Simulation summary

Crystal; Space group; Method; Result
In₂Lu₄O₉; C2/c; HSE06; "unit cell volume 1655 Å³; number of formula units Z 8; volume per atom 13.79 Å³"
HNa; Fm3̄m; GGA-PBEsol; "unit cell volume 110.2 Å³; number of atoms in the cell 8; volume per atom 13.78 Å³"
O₁₃Ru₄Tl₄; R3̄m; r²SCAN; unit cell volume (hexagonal axes, Z = 6) 1614 Å³
Cs₂MoO₅; P1; r²SCAN; unit cell volume (16 atoms) 340.6 Å³
Bi₂S₆Sr₅Te₂; P3̄m1; r²SCAN+rVV10; unit cell volume (15 atoms) 433.2 Å³
Y3Ag4; R-3; PET-OMat-S (machine-learned potential); "unit cell volume (hexagonal axes) 984.2 Å³; number of atoms in the cell 42"
ordered CdSe₀.₅Te₀.₅; R3m; PET-MAD-S 1.6+D3(BJ) (machine-learned potential); unit cell volume (hexagonal axes, 12 atoms) 377.2 Å³
Lu2Mn3B2P4; Cmmm; GGA-PBE; "unit cell volume (Z = 2) 291.5 Å³; volume per atom 13.25 Å³"
AgLaMgSn₂; I4̄m2; r²SCAN; unit cell volume (10 atoms) 255.3 Å³
KTaO3; Pm-3m; GGA-PBEsol; unit cell volume (5 atoms) 63.56 Å³
Al₃B₄N₆P; Imm2; GGA-PBE; "unit cell volume 240.8 Å³; number of formula units Z 2"
Ag₂CdIn₂S₅; I4̄2d; r²SCAN; "unit cell volume 1981 Å³; number of formula units Z 8"
PbScY; I4/mmm; PET-OMAD-S (machine-learned potential); "unit cell volume 316.3 Å³; number of atoms in the cell 12"
Y2NiSiO6; I-42d; r²SCAN+U; "unit cell volume 1915 Å³; number of formula units Z 16"
Ga₄NiY; Cmcm; r²SCAN; unit cell volume (Z = 4) 403.4 Å³
B₂Cr₃Fe; Fmm2; r²SCAN; unit cell volume (24 atoms) 220.3 Å³